r2SCAN meta-GGA predicts that Sn2InBa8 (space group C2/m, no. 12) has a C46 of -1.7 GPa. r²SCAN + SOC gives electrons in Cu4BaAs2 (space group R-3m, no. 166) (remark: The undoped crystal's own electrons and holes change the coefficient by 10 μV/K or more up to 10²¹ per cm³ at 300 K, up to 10²¹ at 600 K and up to 10²¹ at 900 K, and the second set's often at heavier doping and lower temperature too. Those values hang on the overlap, and on giving electrons and holes the same relaxation time. r2SCAN can close a real gap) a thermoelectric power at 900 K and a carrier density of 1e+21 cm⁻³ of -12 μV K⁻¹. r²SCAN+rVV10 with HSE06 band edges predicts that Mn on Zn's site in CdZnSe2 (space group Pmn21) (remark: further charges may be stable) has a N_unpaired (q = 0) of 5. HSE06 hybrid DFT gives BiZnCa2As (space group P2_1/m, no. 11) a calculated smallest direct band-gap energy Eg,dir of 0.73 eV, a calculated electronic band gap Eg with SOC included of 0.54 eV and a calculated minimum vertical band gap in the presence of SOC of 0.56 eV. HSE06+BSE gives an ordered Mg0.5Cd0.5O(010) slab (space group Pmmn, no. 59) (4.5 Å thick) a binding energy of the first direct exciton of 1.204 eV and an excitation energy of the lowest-lying bright excitonic state of 2.154 eV. DFT (PBEsol) gives CdAgSr2 (space group P2_1/m, no. 11) a B0 of 28 GPa. HSE06 hybrid DFT gives In(IO3)2(OH)·H2O (space group P-1, no. 2) a high-frequency dielectric constant ε∞ of 3.36, a refractive index n of 1.83, a birefringence magnitude of 0.185, a reflectance in the transparent region below the gap of 0.086 and an electronic dipole polarizability of 18.3 Å³ per formula unit. r2SCAN meta-GGA predicts that La2ZnPtO6 (space group P21/c) (at 300 K) has a lattice thermal conductivity of 4.1 W m-1 K-1, a lattice thermal conductivity κ_pure of isotopically pure material of 4.1 W m-1 K-1, a lattice contribution to the thermal conductivity with 100 nm grains of 2.9 W m-1 K-1, a lattice heat diffusivity of 1.5 mm²/s, a volumetric heat capacity at constant volume of 2.68 MJ/(m³ K) and a heat-capacity-weighted relative anharmonic linewidth (% of phonon frequency) of 3.0.